Calculated properties

When CaFeO2 (P-421m) (temperature: 300) is calculated with r2SCAN (remark: without scattering by spins), the largest eigenvalue of κ_lat (r2SCAN, phonon BTE, T = 300 K) is 8.03 W/m·K, the average lattice thermal conductivity κL at 300 K without isotope scattering (Boltzmann transport equation, r2SCAN) is 7.01 W/m·K, the phononic thermal conductivity κph parallel to the crystallographic a axis at 300 K from the BTE at the r2SCAN level is 8.03 W/m·K, the r2SCAN lattice thermal conductivity κL in the b direction at 300 K from the phonon Boltzmann equation is 8.03 W/m·K and the κph ∥ c (300 K, BTE, r2SCAN) is 4.88 W/m·K.
When F4NaTm (P3) (temperature: 300) is calculated with r2SCAN, the largest eigenvalue of κ_lat (r2SCAN, phonon BTE, T = 300 K) is 2.72 W/m·K, the average lattice thermal conductivity κL at 300 K without isotope scattering (Boltzmann transport equation, r2SCAN) is 2.40 W/m·K, the four-phonon contribution to the total scattering rate of heat-carrying phonons at 300 K (BTE, r2SCAN) is 7.0 %, the phonon MFP at 50% of cumulative κL at 300 K from the Boltzmann transport equation with r2SCAN is 17.7 nm, the phononic thermal conductivity κph parallel to the crystallographic a axis at 300 K from the BTE at the r2SCAN level is 2.24 W/m·K and the r2SCAN lattice thermal conductivity κL in the b direction at 300 K from the phonon Boltzmann equation is 2.24 W/m·K.
When titanium disulfide (Pnma) is calculated with r2SCAN, the largest eigenvalue of κ_lat (r2SCAN, phonon BTE, T = 300 K) is 5.38 W/m·K.
We ran r2SCAN+rVV10 on Cu2HgSeSiTe3 (Cm) and found that its largest eigenvalue of κ_lat (r2SCAN, phonon BTE, T = 300 K) is 1.84 W/m·K.
When CuHg2AlS4 (I-4) is calculated with r2SCAN, the largest eigenvalue of κ_lat (r2SCAN, phonon BTE, T = 300 K) is 0.91 W/m·K.
We ran r2SCAN+rVV10 on Mg3CdSb8 (C222) and found that its largest eigenvalue of κ_lat (r2SCAN, phonon BTE, T = 300 K) is 2.89 W/m·K.
We ran r2SCAN on Ga3In2O9Y (P63cm) (temperature: 300) and found that its largest eigenvalue of κ_lat (r2SCAN, phonon BTE, T = 300 K) is 14.72 W/m·K, its average lattice thermal conductivity κL at 300 K without isotope scattering (Boltzmann transport equation, r2SCAN) is 13.37 W/m·K, its four-phonon contribution to the total scattering rate of heat-carrying phonons at 300 K (BTE, r2SCAN) is 6.1 %, its phonon MFP at 50% of cumulative κL at 300 K from the Boltzmann transport equation with r2SCAN is 81.1 nm, its phononic thermal conductivity κph parallel to the crystallographic a axis at 300 K from the BTE at the r2SCAN level is 12.58 W/m·K and its r2SCAN lattice thermal conductivity κL in the b direction at 300 K from the phonon Boltzmann equation is 12.58 W/m·K.
When OsTe4W2 (P1) is calculated with r2SCAN+rVV10, the largest eigenvalue of κ_lat (r2SCAN, phonon BTE, T = 300 K) is 5.90 W/m·K.
We ran r2SCAN on orthorhombic zinc silicon nitride and found that its largest eigenvalue of κ_lat (r2SCAN, phonon BTE, T = 300 K) is 60.24 W/m·K.
When Al2CaLa2O7 (I4/mmm) (temperature: 300) is calculated with r2SCAN, the largest eigenvalue of κ_lat (r2SCAN, phonon BTE, T = 300 K) is 5.90 W/m·K, the average lattice thermal conductivity κL at 300 K without isotope scattering (Boltzmann transport equation, r2SCAN) is 5.25 W/m·K, the four-phonon contribution to the total scattering rate of heat-carrying phonons at 300 K (BTE, r2SCAN) is 18.8 %, the phonon MFP at 50% of cumulative κL at 300 K from the Boltzmann transport equation with r2SCAN is 3.3 nm, the phononic thermal conductivity κph parallel to the crystallographic a axis at 300 K from the BTE at the r2SCAN level is 5.90 W/m·K and the r2SCAN lattice thermal conductivity κL in the b direction at 300 K from the phonon Boltzmann equation is 5.90 W/m·K.
When Mg3MnTe4 (P-3m1) (temperature: 300, grain: 50) is calculated with r2SCAN (remark: without scattering by spins), the largest eigenvalue of κ_lat (r2SCAN, phonon BTE, T = 300 K) is 1.99 W/m·K, the average lattice thermal conductivity κL at 300 K without isotope scattering (Boltzmann transport equation, r2SCAN) is 1.61 W/m·K, the phononic thermal conductivity κph parallel to the crystallographic a axis at 300 K from the BTE at the r2SCAN level is 1.40 W/m·K, the r2SCAN lattice thermal conductivity κL in the b direction at 300 K from the phonon Boltzmann equation is 1.40 W/m·K and the κph ∥ c (300 K, BTE, r2SCAN) is 1.99 W/m·K.
We ran r2SCAN+rVV10 on zinc-blende aluminum phosphide and found that its largest eigenvalue of κ_lat (r2SCAN, phonon BTE, T = 300 K) is 105.92 W/m·K.
When Cu4Ge2MgO8Zn (P2/m) (temperature: 300) is calculated with r2SCAN, the largest eigenvalue of κ_lat (r2SCAN, phonon BTE, T = 300 K) is 22.95 W/m·K, the average lattice thermal conductivity κL at 300 K without isotope scattering (Boltzmann transport equation, r2SCAN) is 15.38 W/m·K, the four-phonon contribution to the total scattering rate of heat-carrying phonons at 300 K (BTE, r2SCAN) is 14.0 %, the phonon MFP at 50% of cumulative κL at 300 K from the Boltzmann transport equation with r2SCAN is 145.7 nm, the phononic thermal conductivity κph parallel to the crystallographic a axis at 300 K from the BTE at the r2SCAN level is 11.05 W/m·K and the r2SCAN lattice thermal conductivity κL in the b direction at 300 K from the phonon Boltzmann equation is 11.38 W/m·K.
When half-Heusler GeIrNb (temperature: 300, grain: 20) is calculated with r2SCAN+rVV10, the largest eigenvalue of κ_lat (r2SCAN, phonon BTE, T = 300 K) is 33.23 W/m·K, the average lattice thermal conductivity κL at 300 K without isotope scattering (Boltzmann transport equation, r2SCAN) is 35.12 W/m·K, the four-phonon contribution to the total scattering rate of heat-carrying phonons at 300 K (BTE, r2SCAN) is 3.5 %, the phonon MFP at 50% of cumulative κL at 300 K from the Boltzmann transport equation with r2SCAN is 70.1 nm, the phononic thermal conductivity κph parallel to the crystallographic a axis at 300 K from the BTE at the r2SCAN level is 33.23 W/m·K and the r2SCAN lattice thermal conductivity κL in the b direction at 300 K from the phonon Boltzmann equation is 33.23 W/m·K.
We ran r2SCAN on ZnHfN2 (P3m1) and found that its largest eigenvalue of κ_lat (r2SCAN, phonon BTE, T = 300 K) is 9.48 W/m·K.
When PdRb2SnTe4 (I4/mcm) (temperature: 300) is calculated with r2SCAN+rVV10, the largest eigenvalue of κ_lat (r2SCAN, phonon BTE, T = 300 K) is 1.43 W/m·K, the average lattice thermal conductivity κL at 300 K without isotope scattering (Boltzmann transport equation, r2SCAN) is 0.87 W/m·K, the four-phonon contribution to the total scattering rate of heat-carrying phonons at 300 K (BTE, r2SCAN) is 8.5 %, the phonon MFP at 50% of cumulative κL at 300 K from the Boltzmann transport equation with r2SCAN is 14.2 nm, the phononic thermal conductivity κph parallel to the crystallographic a axis at 300 K from the BTE at the r2SCAN level is 0.58 W/m·K and the r2SCAN lattice thermal conductivity κL in the b direction at 300 K from the phonon Boltzmann equation is 0.58 W/m·K.
When ISSc (Pmmn) is calculated with r2SCAN+rVV10, the largest eigenvalue of κ_lat (r2SCAN, phonon BTE, T = 300 K) is 6.72 W/m·K.
We ran r2SCAN on AsGe2P3Zn2 (C2) and found that its largest eigenvalue of κ_lat (r2SCAN, phonon BTE, T = 300 K) is 31.02 W/m·K.
We ran r2SCAN+rVV10 on MgAl2SiP4 (I-42m) (temperature: 300) and found that its largest eigenvalue of κ_lat (r2SCAN, phonon BTE, T = 300 K) is 43.71 W/m·K, its average lattice thermal conductivity κL at 300 K without isotope scattering (Boltzmann transport equation, r2SCAN) is 44.38 W/m·K, its four-phonon contribution to the total scattering rate of heat-carrying phonons at 300 K (BTE, r2SCAN) is 7.0 %, its phonon MFP at 50% of cumulative κL at 300 K from the Boltzmann transport equation with r2SCAN is 233.7 nm, its phononic thermal conductivity κph parallel to the crystallographic a axis at 300 K from the BTE at the r2SCAN level is 43.71 W/m·K and its r2SCAN lattice thermal conductivity κL in the b direction at 300 K from the phonon Boltzmann equation is 43.71 W/m·K.
We ran r2SCAN+rVV10 on CdMgTe2 (R3m) and found that its largest eigenvalue of κ_lat (r2SCAN, phonon BTE, T = 300 K) is 6.07 W/m·K.
When Ca2Hf7O16 (R-3) is calculated with r2SCAN, the largest eigenvalue of κ_lat (r2SCAN, phonon BTE, T = 300 K) is 4.77 W/m·K.
We ran r2SCAN on Ag2GaInTe4 (I-4) and found that its largest eigenvalue of κ_lat (r2SCAN, phonon BTE, T = 300 K) is 1.72 W/m·K and its relative increase in r²SCAN κ_lat at T = 300 K on removing phonon-isotope scattering is 0.35 %.
We ran r2SCAN+rVV10 on Bi3S6Sc (P21/m) (temperature: 300) and found that its largest eigenvalue of κ_lat (r2SCAN, phonon BTE, T = 300 K) is 1.94 W/m·K, its average lattice thermal conductivity κL at 300 K without isotope scattering (Boltzmann transport equation, r2SCAN) is 1.22 W/m·K, its four-phonon contribution to the total scattering rate of heat-carrying phonons at 300 K (BTE, r2SCAN) is 11.0 %, its phonon MFP at 50% of cumulative κL at 300 K from the Boltzmann transport equation with r2SCAN is 8.2 nm, its phononic thermal conductivity κph parallel to the crystallographic a axis at 300 K from the BTE at the r2SCAN level is 0.62 W/m·K and its r2SCAN lattice thermal conductivity κL in the b direction at 300 K from the phonon Boltzmann equation is 1.94 W/m·K.
We ran r2SCAN on half-Heusler PtSbSc (F-43m) (temperature: 300, grain: 50) and found that its largest eigenvalue of κ_lat (r2SCAN, phonon BTE, T = 300 K) is 12.23 W/m·K, its average lattice thermal conductivity κL at 300 K without isotope scattering (Boltzmann transport equation, r2SCAN) is 12.30 W/m·K, its four-phonon contribution to the total scattering rate of heat-carrying phonons at 300 K (BTE, r2SCAN) is 4.4 %, its phonon MFP at 50% of cumulative κL at 300 K from the Boltzmann transport equation with r2SCAN is 84.5 nm, its phononic thermal conductivity κph parallel to the crystallographic a axis at 300 K from the BTE at the r2SCAN level is 12.23 W/m·K and its r2SCAN lattice thermal conductivity κL in the b direction at 300 K from the phonon Boltzmann equation is 12.23 W/m·K.